Simulation summary

[r²SCAN] Rh4Ir5Pt in C2/m: unscreened free-carrier plasma energy ħω_p = 7.72 eV, minimum unscreened plasma energy over polarizations = 7.03 eV, −Re(ε)/Im(ε) at a wavelength of 633 nm = 0.85, solar absorptance of an opaque sample = 18 %, T_vis of a 10 nm film = 9 %, spectral width of the hyperbolic regime = 0.00 eV